DFT results

Task: estimate the a constant relaxation time in r2SCAN with spin-orbit coupling result for tin disulfide (space group #166) (temperature: 600, doping: 20).
Answer: Seebeck coefficient with 10²⁰ electrons per cm³ at 600 K from the bands alone -192 μV/K and Seebeck coefficient with 10²⁰ holes per cm³ at 600 K from the bands alone 395 μV/K